First-principles data

With r²SCAN, we obtain for ordered W0.25Mo0.75 in Immm a frequency of the lowest Γ-point optical mode (negative values denote imaginary frequencies) of 135.6 1/cm, an electron-phonon coupling parameter of 0.368 and a 300 K electron mean free path of 14.33 nm.

Calculations on InBr (indium monobromide) in Cmcm (-4.5% biaxial (010) strain at constant perpendicular cell length) with LDA yield a frequency of the lowest Γ-point optical mode (negative values denote imaginary frequencies) of 28.64 1/cm.

With HSE06, we obtain for CdO in Fm-3m (-2.25% biaxial strain in the (110) plane) a frequency of the lowest Γ-point optical mode (negative values denote imaginary frequencies) of 235.5 1/cm.

Calculations on ordered MgS0.5Te0.5 in P3m1 with GGA-PBEsol yield a frequency of the lowest Γ-point optical mode (negative values denote imaginary frequencies) of 60.40 1/cm, a lattice thermal conductivity (κxx + κyy + κzz)/3 at 300 K of 8.601 W/(m·K), a κL (⊥ c, 300 K) of 9.294 W/(m·K), a phonon thermal conductivity along the c-axis at 300 K of 7.214 W/(m·K) and an average κL at 300 K (isotopically pure) of 8.912 W/(m·K).

Calculations on Ni3Sb (nickel antimonide) in I4/mmm with HSE06 yield a frequency of the lowest Γ-point optical mode (negative values denote imaginary frequencies) of 165.5 1/cm.

Calculations on WMo2 intermetallic in P-1 ((010) plane strained biaxially by +1.5%) with GGA-PBEsol yield a frequency of the lowest Γ-point optical mode (negative values denote imaginary frequencies) of 120.0 1/cm.

Calculations on Al4PBiSb2 in P-4m2 with PET-OMat-S (machine-learned potential) yield a frequency of the lowest Γ-point optical mode (negative values denote imaginary frequencies) of 45.90 1/cm.

With B3LYP, we obtain for KTlH2Br4 in I422 a frequency of the lowest Γ-point optical mode (negative values denote imaginary frequencies) of 14.44 1/cm.

Calculations on ordered Mg0.5Zn0.5Se in R-3m ((0001) plane strained biaxially by +1%) with GGA-PBEsol yield a frequency of the lowest Γ-point optical mode (negative values denote imaginary frequencies) of 47.42 1/cm.

With PET-OMAD-S (machine-learned potential), we obtain for Hg2Cd2SeTe3 in Fmm2 a frequency of the lowest Γ-point optical mode (negative values denote imaginary frequencies) of 19.03 1/cm.

Calculations on LiZnSb (lithium zinc antimonide) in F-43m with rSCAN yield a frequency of the lowest Γ-point optical mode (negative values denote imaginary frequencies) of 149.3 1/cm.

With r²SCAN, we obtain for TiNiGe (titanium nickel germanide) in Pnma (-1% uniaxial strain parallel to [010]) a frequency of the lowest Γ-point optical mode (negative values denote imaginary frequencies) of 112.5 1/cm.